DFT results

Bi3SbS3 in P2_1/m, #11, -2% (100) biaxial strain | r2SCAN | conduction-band effective mass: 0.40 m_0
intermetallic Rh2MgIn in P4/mmm, #123 | optB88-vdW | mean atomic volume: 15.9 Å^3/atom
Hg3S2Se in Pmn2_1, #31 | Stillinger-Weber (force field) | Hill-averaged shear modulus GH: 22.22 GPa | Young's modulus (Voigt–Reuss–Hill average): 59.58 GPa | ν_VRH: 0.341 | longitudinal sound speed in the polycrystalline material: 3.411 km s⁻¹ | polycrystalline shear wave velocity: 1.677 km s⁻¹ | Debye temperature from elastic wave velocities: 189.0 K
intermetallic Sr4Ca4Mg in I4/mmm, #139 | r2SCAN | shear elastic modulus: 5.3 GPa | E: 14.2 GPa | Poisson ratio: 0.34 | density ρ: 2.16 g/cm3 | incompressibility K: 15.1 GPa | Ranganathan–Ostoja-Starzewski anisotropy index: 12